Calculated properties

Within r²SCAN with HSE06 band edges, Oᵢ in cubic La₂O₄Sr [Fd-3m] (growth conditions most conducive to defect formation) is found to have an E_form at the VBM (q = +1) of 0.34 eV, an E_form at the VBM (q = 0) of 1.10 eV, an E_form at the VBM (q = -1) of 3.75 eV and an E_form at the VBM (q = -2) of 6.01 eV.
Ta3C2 [R-3m] was studied in r²SCAN, intrinsic part, bands filled at 300 K, where its r2SCAN spin Hall conductivity with spin polarization parallel to the spin current equals 73 ħ/e S/cm and its spin-Hall conductivity (SHC) at the r²SCAN level equals -612 ħ/e S/cm.
Within r²SCAN+U, LiMnF4·H2O [Pnma] is found to have a cv at 298 K of 1.03 J g⁻¹ K⁻¹.
rhombohedral CsKO [R3m] was studied in r²SCAN+rVV10, where its magnitude of e²qQ/h at the K site equals 7.53 MHz, its frequency of the uppermost K NQR line equals 3.77 MHz, its zz component of the O electric-field-gradient tensor in its principal axis system equals 2.09 ×10²¹ V/m², its EFG asymmetry parameter η at the O site equals 0.00, its magnitude of e²qQ/h at the O site equals 1.29 MHz and its frequency of the uppermost O NQR line equals 0.388 MHz.
NaCdBr3 [R-3] was studied in r²SCAN+rVV10, where its average volume per atom equals 28.4 Å³ per atom.
Within DFT (r2SCAN), tetragonal Co₅Ga₄ [I4/mmm] is found to have a ΔEf of -0.14 eV/atom.
half-Heusler AlGeLi was studied in DFT (r2SCAN), where its ΔEf equals -0.36 eV/atom.
Within DFT (r2SCAN), tetragonal BiK₂O₆U [P4/m] is found to have an average volume per atom of 15.7 Å³ per atom.
Nd_Na in monoclinic Al₆F₂₁NaRb₂ [C2] was studied in r²SCAN with HSE06 band edges (remark: further charges may be stable; By its imaginary polar vibration the perfect crystal would distort at 0 K, and these numbers are for the undistorted form; 4f levels left out), where its ε(+/2+) − Ev equals 7.80 eV and its Ec − ε(+/2+) equals 1.76 eV.
Within DFT (r2SCAN), triclinic BiCdSb [P1] is found to have an average volume per atom of 31.2 Å³ per atom.
Within hybrid DFT (HSE06), the Hᵢ–V_N pair in sinoite (disilicon dinitride oxide) (remark: v_N–H_i(0) can rearrange into a lower defect; v_N–H_i can rearrange into a lower defect; v_N can rearrange into a lower defect) is found to have a complex binding energy (V_N (q = -1) + Hᵢ (q = +1) → (V_N–Hᵢ) (q = 0), energy released on pairing) of 2.85 eV.
Within DFT (r2SCAN), orthorhombic AgAuBa₂ [Amm2] is found to have a Ba 5p electron count per atom (filled states) of 6.0, a Ba 5p-band center vs. EF (occupied states) of -14.40 eV, an Ag 4d electron count per atom (filled states) of 9.9, an Ag 4d-band center vs. EF (occupied states) of -5.06 eV, an Au 5d electron count per atom (filled states) of 9.8 and an Au 5d-band center vs. EF (occupied states) of -4.52 eV.